Simulation summary

r²SCAN gives Ga$_{5}$IrTi$_{3}$ in P$\bar{6}$2m a unit cell volume of 141.1 Å³ and a number of atoms in the cell of 9.